{"compound": "YTa3N6", "space_group": "P21/m", "method": "DFT-r2SCAN", "crystal density [g cm⁻³]": 10.43, "ΔE vs. competing phases [meV/atom]": 59, "cohesive energy [eV/atom]": 7.02}
{"compound": "CaCuBN", "space_group": "P4/nmm", "system": "neutral Cu vacancy defect (VCu), supercell size: 32 atoms, reference: pure elements", "method": "r2SCAN+D3(BJ)", "remark": "doubtful", "energy of formation [eV]": 1.00}
{"compound": "Mg3WO6", "space_group": "R-3", "method": "DFT-r2SCAN", "highest lattice vibrational frequency [cm-1]": 864, "average phonon wavenumber [cm-1]": 386, "θ_D (from mean phonon frequency) [K]": 740, "width of the widest forbidden frequency range between phonon bands [cm-1]": 53, "E_ZPE [meV/atom]": 71.7, "specific heat c_v at 298 K [J g⁻¹ K⁻¹]": 0.525}
{"compound": "K2TlGaBr4", "space_group": "P2/m", "method": "r2SCAN+rVV10 shifted to the HSE06 gap", "lowest photon energy with direct absorption coefficient α_dir ≥ 1 μm⁻¹ [eV]": 4.02, "computed onset–gap separation (E_onset − E_gap) [eV]": 0.12, "lowest photon energy with direct absorption coefficient α_dir ≥ 10 μm⁻¹ [eV]": 4.59, "direct contribution to the absorption coefficient at 589 nm [per μm]": 0.00, "ideal solar cell efficiency for a 0.5 μm thick absorber with direct absorption only [%]": 0.0}
{"compound": "La4Zn3O9", "space_group": "Pnma", "method": "DFT-r2SCAN", "convex hull distance ΔE_hull [meV/atom]": 55, "cohesive energy [eV/atom]": 5.72, "crystal density [g cm⁻³]": 6.68}
{"compound": "Sr2GaSbO6", "space_group": "I4/m", "system": "Li atom occupying a Sr lattice site (LiSr), in the growth limit that most favours this defect", "method": "r2SCAN with HSE06 band edges", "remark": "further charges may be stable", "energy of formation for net charge +1 with the electron chemical potential at the VBM [eV]": 3.07, "energy of formation for net charge 0 with the electron chemical potential at the VBM [eV]": 3.07, "energy of formation for net charge -1 with the electron chemical potential at the VBM [eV]": 3.87}
{"compound": "K2NiF4-type Ca2SiO4", "system": "holes in the valence band", "method": "HSE06+SOC", "Seebeck coefficient at 600 K and a carrier concentration of 1e+18 cm⁻³ [uV/K]": 728, "Seebeck coefficient at 600 K and a carrier concentration of 1e+19 cm⁻³ [uV/K]": 530, "Seebeck coefficient at 600 K and a carrier concentration of 1e+20 cm⁻³ [uV/K]": 334, "Seebeck coefficient at 600 K and a carrier concentration of 1e+21 cm⁻³ [uV/K]": 153}
{"compound": "La5Sn2Bi2", "space_group": "Cmce", "method": "r2SCAN, from the optical spectrum", "intraband plasma frequency [eV]": 1.51}
{"compound": "BaBi3", "space_group": "Cmcm", "method": "r2SCAN+rVV10", "width of the hyperbolic frequency range [eV]": 0.00, "average interband dielectric loss factor ε″ over the 800–2500 nm band": 30}
{"compound": "MgBr2", "space_group": "P-3m1", "method": "r2SCAN+rVV10", "specific heat c_v at 298 K [J g⁻¹ K⁻¹]": 0.386}
{"compound": "Sc6Co2H (100)", "space_group": "P21/c", "system": "spin polarization neglected", "method": "DFT-r2SCAN", "workfunction [eV]": 3.14}
{"compound": "La3Rh", "space_group": "Pnma", "method": "DFT-r2SCAN", "occupation n_5d per La atom": 2.2, "La 5d-band center vs. E_F (occupied states) [eV]": -1.42, "occupation n_4f per La atom": 0.1, "La 4f-band center vs. E_F (occupied states) [eV]": -1.59, "occupation n_4d per Rh atom": 8.3, "Rh 4d-band center vs. E_F (occupied states) [eV]": -2.67}
{"compound": "CuAuGa2O4", "space_group": "P-6m2", "system": "Si atom occupying a Ga lattice site (SiGa)", "method": "r2SCAN with HSE06 band edges", "remark": "further charges may be stable", "(+1/0) level's depth below the conduction band minimum [eV]": 0.05}
{"compound": "KMg4(PO4)3", "space_group": "P-1", "method": "DFT-r2SCAN", "modulus of rigidity [GPa]": 53, "modulus of elasticity in tension [GPa]": 134}
{"compound": "NiRh3B2", "space_group": "C2/m", "method": "DFT-r2SCAN", "V/N [Å^3/atom]": 11.3}
{"compound": "Ti2Si3C5", "space_group": "I-4m2", "method": "MACE-MPA-0 (machine-learned potential)", "V/N [Å^3/atom]": 11.6}
{"compound": "Ti2Sn (11-20)", "space_group": "P63/mmc", "method": "DFT-r2SCAN", "specific surface energy [J/m^2]": 1.46}
{"compound": "MgCoSb", "space_group": "R-3m", "method": "DFT-r2SCAN", "V/N [Å^3/atom]": 18.0}
{"compound": "BaMn(PO4)2", "space_group": "P-3", "method": "r2SCAN+U", "bulk elastic modulus [GPa]": 64}
{"compound": "Cu3MnO6", "space_group": "Cmmm", "method": "r2SCAN+U", "distance between the nearest copper and oxygen atoms [Å]": 1.80, "distance between the nearest manganese and oxygen atoms [Å]": 1.96}
{"compound": "Ti2MnIr", "space_group": "P4/mmm", "method": "DFT-r2SCAN", "magnitude of e²qQ/h at the Mn site [MHz]": 30.6, "highest nuclear quadrupole resonance frequency of manganese [MHz]": 9.18}
{"compound": "ScPdCuSn", "space_group": "F-43m", "method": "DFT-r2SCAN", "density of electronic states at ε_F [per eV per atom]": 0.34}
{"compound": "Ca2Au7In", "space_group": "P-4m2", "method": "DFT-r2SCAN", "CIELAB lightness": 81, "a*": 3, "b* value": 12, "CIELAB chroma": 13}
{"compound": "Y3Ni4Sn2", "space_group": "C2/m", "method": "DFT-r2SCAN", "unscreened plasma frequency [eV]": 3.03, "rms band velocity at the Fermi level [×10⁵ m/s]": 3.59, "product of electrical resistivity ρ and carrier mean free path λ [×10⁻¹⁶ Ω m²]": 21.3, "minimum plasma energy ħω_p [eV]": 2.43, "ω_p,max [eV]": 3.90, "product of resistivity and electron mean free path along the most favourable axis [×10⁻¹⁶ Ω m²]": 14.5}